Computed values

According to r²SCAN+rVV10, elpasolite Cs2NaErBr6 has a shortest Er–Br bond length of 2.74 Å, a shortest Na–Br bond length of 2.84 Å and a shortest Cs–Br bond length of 3.95 Å.
According to DFT-r2SCAN, TlCuHfSeS2 (Cmcm) has a number of electrons in occupied 4p states per Se atom of 4.7, a mean energy of the filled selenium 4p states measured from the valence band edge of -3.48 eV, a number of electrons in occupied 3p states per S atom of 4.7 and a mean energy of the filled sulfur 3p states measured from the valence band edge of -3.58 eV.
According to DFT-r2SCAN, TlBi2InO6 (thallium bismuth indium oxide) (R3) has a hole effective mass mh* in the (001) plane of 3.5 m_0 and a hole effective mass along the c axis of 6.9 m_0.
At the r²SCAN+U level, GaCrTiO6 (gallium chromium titanium oxide) (P42nm) shows a spin splitting between the valence band edges of 0.29 eV and an opposite-spin conduction band edge above the CBM of 1.33 eV.
According to r²SCAN+rVV10, intermetallic Ba2CaBi2 (Cmc21) (at 300 K) has a frequency ω at which the normalized cumulative κL reaches 50% of 25 cm-1 and a frequency ω at which the normalized cumulative κL reaches 90% of 57 cm-1.
According to DFT-r2SCAN, intermetallic Ta6VMo5 (Immm) has a number of electrons in occupied 5d states per Ta atom of 3.9, a barycentre of the filled part of the Ta 5d band referenced to the Fermi energy of -2.06 eV, a number of electrons in occupied 3d states per V atom of 3.8, a barycentre of the filled part of the V 3d band referenced to the Fermi energy of -1.48 eV, a number of electrons in occupied 4d states per Mo atom of 5.4 and a barycentre of the filled part of the Mo 4d band referenced to the Fermi energy of -2.00 eV.
At the Boltzmann equation in the hybrid HSE06 level, CuGa2AsTe2 (I-4m2) shows a relative coherence contribution to the lattice thermal conductivity at 300 K (BTE, HSE06) of 0.59 %, a ratio of maximum to minimum directional lattice thermal conductivity at 300 K from the Boltzmann transport equation with HSE06 of 1.82, a smallest eigenvalue of the HSE06 κl tensor at 300 K of 7.60 W/mK, an avg. phonon linewidth/frequency (300 K, BTE, HSE06) of 0.76 % and an orientationally averaged κph at T = 300 K from the BTE with HSE06 force constants of 11.77 W/mK.
At the r²SCAN+rVV10 shifted to the HSE06 gap level, RbCaPS4 (P21/m) shows a direct absorption edge (α = 1 μm⁻¹) of 4.20 eV, a calculated absorption onset energy minus bandgap of 0.43 eV, a direct absorption edge (α = 10 μm⁻¹) of 4.66 eV, a direct optical absorption coefficient α at λ = 589 nm of 0.00 per μm and a theoretical maximum power conversion efficiency of a 0.5 μm thick solar cell from direct absorption of 0.0 %.
According to DFT-r2SCAN, intermetallic Mn2Ga5 (P4/mbm) has a bulk modulus B0 of 84 GPa.
According to DFT-r2SCAN, CaB4O7 (Pmn21) has a total magnetic moment per atom of 0.0 μ_B/atom.
According to DFT-r2SCAN, intermetallic Ca8Y (I4/mmm) has a total magnetic moment per atom of 0.0 μ_B/atom.
At the DFT-r2SCAN level, the (101) surface of VAuAl (P4/nmm) (ending in Au over V) shows a surface energy of 1.8 J/m².